First-principles data

| crystal | space group | case | functional | result | experiment |
|---|---|---|---|---|---|
| hexagonal SnGaSr | P6_3/mmc, no. 194 | - | PBEsol + SOC | ω_p 2.0 eV; rms Fermi velocity 0.49 ×10⁶ m/s; N(E_F) for both spins 0.18 per eV per atom; electron–phonon mass-enhancement parameter λ 0.19; transport electron-phonon coupling constant 0.20; λ_tr-weighted median phonon energy 12 meV | - |
| 4H-Ag | P63/mmc | - | r2SCAN | modulus of rigidity (G) 27 GPa; elastic modulus (E) 74 GPa | Ag (Fm-3m): shear modulus = 29 GPa (polycrystal, cast block, average over directions, torsion); Ag (fcc, Fm-3m): Young's modulus = 82.7 GPa |
| Ni4Rh3 | - | film with its surfaces parallel to the (001) planes, around 12 Å thick, {100} surface in the parent cubic setting | PBEsol+DMFT | maximum dynamically screened moment of a d shell in the paramagnetic state 0.292 Bohr magnetons; maximum instantaneous local moment of a d shell 1.313 Bohr magnetons; mass enhancement m*/m 1.721 | - |
| cubic CrRa2H6 | Fm-3m, no. 225 | - | r2SCAN | Cr magnetic moment 2.19 Bohr magnetons | - |
| rhombohedral Sn4Ir2Ni | R-3m, no. 166 | - | r2SCAN | absorption cross section per unit volume of a small sphere in water from 400 to 700 nm 15 μm²/μm³; absorption cross section per unit volume of a small sphere in water from 700 to 1350 nm 6.2 μm²/μm³ | - |
| rhombohedral NiRbAsO4 | R-3, no. 148 | - | r2SCAN+U | maximum magnetic moment on an individual atom 1.72 Bohr magnetons; saturation magnetic polarisation J_s 0.00 T; energy gain of the FM state over the most stable alternative spin configuration -5 meV per magnetic atom | - |
| o-triiron boride | - | - | r2SCAN | B-site V_zz 0.41 ×10²¹ V/m²; EFG asymmetry parameter η at the B site 0.54; unsigned quadrupole coupling constant (QCC) of B 0.399 MHz; maximum boron nuclear quadrupole resonance (NQR) frequency 0.209 MHz | - |
| NaCa3MgFeSi4O14 | P1 | - | r2SCAN+U | theoretical density 3.02 g/cm3; formation energy with respect to competing phases 31 meV atom⁻¹ | - |